When MnNi2 (C2/m) is calculated with r2SCAN, the ΔE_hull is 54 meV/atom, the cohesive energy of the solid is 4.36 eV per atom, the density of states at the Fermi level is 0.47 per eV per atom, the bare electronic specific heat coefficient γ is 3.36 mJ/(mol K²) and the volumetric mass density is 8.25 g cm⁻³. When Y5Mg3 (P4/mmm) is calculated with r2SCAN, the ΔE_hull is 9 meV/atom, the cohesive energy of the solid is 3.29 eV per atom, the density of states at the Fermi level is 0.87 per eV per atom, the bare electronic specific heat coefficient γ is 16.32 mJ/(mol K²) and the volumetric mass density is 3.65 g cm⁻³. We ran PET-OMAD-S (machine-learned potential) on calcium indium phosphide (CaIn₂P₂) (R-3m) and found that its entropy at 298.15 K is 167.10 J/(mol K). We ran r2SCAN on PtAuZn₂ intermetallic (P4/mmm) and found that its ΔE_hull is 15 meV/atom, its cohesive energy of the solid is 3.43 eV per atom, its density of states at the Fermi level is 0.30 per eV per atom, its bare electronic specific heat coefficient γ is 2.80 mJ/(mol K²), its volumetric mass density is 14.54 g cm⁻³ and its DFT+SOC formation energy is -0.405 eV per atom.